Computed values

compound	symmetry	theory	unit cell volume (Z = 1) [Å³]
CsPbBr$_2$I	P4/mmm	DFT (PBEsol)	217.3